When KNaLi₂Be₄P₄ (C2/m) is calculated with r2SCAN, the unit cell volume is 395.8 Å³, the number of formula units Z is 2 and the volume per atom is 16.49 Å³. When Sc₂SiTe (R-3m) is calculated with r2SCAN, the unit cell volume (hexagonal axes) is 277.9 Å³ and the number of atoms in the cell is 12.